First-principles data

compound; system; functional; remark; ΔE_seg (InP bulk → interface) [eV]
carbon substituting for phosphorus at the Au(001)/InP(001) interface; 2D concentration of 1.43×10¹⁴ atoms per cm²; r²SCAN; "the reference site may not be converged; a lone dopant may differ; an idealized interface; this method failed its lab check on Si and Ge"; -0.61